At the r²SCAN+rVV10 level, PtSe$_3$W (space group P3, #143) shows a net magnetic moment of 0.00 μB per atom.

According to r²SCAN+U, Fe$_2$K$_2$NpO$_6$ (space group Cm, #8) has a net magnetic moment of 0.00 μB per atom.

At the DFT (r2SCAN) level, Bi$_2$TeTl$_2$ (space group R$\bar{3}$m, #166) shows a net magnetic moment of 0.00 μB per atom.

At the DFT (PBEsol) level, CrN$_3$Y$_2$ (space group C2/m, #12) shows a net magnetic moment of 0.00 μB per atom.

At the DFT (r2SCAN) level, Ge$_2$MnTiY (space group I$\bar{4}$m2, #119) shows a net magnetic moment of 0.00 μB per atom.

At the DFT (r2SCAN) level, Ti2VSbN (space group Cmcm) shows a net magnetic moment of 0.00 μB per atom.

At the DFT (PBEsol) level, CrZn3Se4 (space group P-43m) (spins alternating (110) planes) shows a net magnetic moment of 0.00 μB per atom.

At the hybrid DFT (HSE06) level, Ca$_2$S$_4$TeZn$_3$ (space group I$\bar{4}$m2, #119) shows a net magnetic moment of 0.00 μB per atom.

At the DFT (PBEsol) level, F$_6$KRh (space group R$\bar{3}$, #148) (P = 20 GPa) shows a net magnetic moment of 0.25 μB per atom.

According to DFT (r2SCAN), CoGa$_4$Ni$_3$Y$_2$ (space group P$\bar{4}$m2, #115) has a net magnetic moment of 0.00 μB per atom.

According to DFT (r2SCAN), Mg$_3$O$_{20}$Ti$_9$ (space group Cm, #8) has a net magnetic moment of 0.06 μB per atom.

According to DFT (r2SCAN), CaCo$_2$In$_3$ (space group Cmcm, #63) has a net magnetic moment of 0.51 μB per atom.

At the DFT (r2SCAN) level, Al$_4$Fe$_7$Ga (space group P$\bar{3}$m1, #164) shows a net magnetic moment of 1.39 μB per atom.

At the DFT (r2SCAN) level, CuV2S4 (space group Fd-3m) shows a net magnetic moment of 0.43 μB per atom.

At the DFT (r2SCAN) level, YAu3Ga (space group Pnma) shows a net magnetic moment of 0.00 μB per atom.

At the DFT (r2SCAN) level, ordered Sn$_{0.875}$Ge$_{0.125}$O$_2$ (space group Immm, #71) shows a net magnetic moment of 0.00 μB per atom.